r²SCAN+U gives La3Al2VO9 (C2/m) a magnetic moment of 0.00 μB/formula unit.
r²SCAN+rVV10 gives sodium tin carbide (NaSnC$_6$) (P-3m1) a magnetic moment of 0.00 μB/formula unit.